Task: estimate the r²SCAN result for AuLa3O6 in P2/m, No. 10.
Answer: 5d orbital population per La atom (occupied states) 1.2, normalized first moment of the occupied La 5d projected density of states about the VBM -2.27 eV, 4f orbital population per La atom (occupied states) 0.2, normalized first moment of the occupied La 4f projected density of states about the VBM -1.34 eV, 5d orbital population per Au atom (occupied states) 8.7 and normalized first moment of the occupied Au 5d projected density of states about the VBM -3.95 eV

Q: What does rev-vdW-DF2 give for Ga2AlN3 in Imm2?
A: The total magnetic moment per atom is 0.00 μB/atom.